First-principles data

compound & space group & theory & result \\
\hline
Ti2CoCu & P4/mmm & MACE-MPA-0 (machine-learned potential) & unit cell volume 55.45 Å³; number of atoms in the cell 4 \\
NaLiCu$_2$Se$_2$ & Immm & PET-OMat-S+D3(BJ) (machine-learned potential) & unit cell volume (24 atoms) 564.5 Å³; volume per atom 23.52 Å³ \\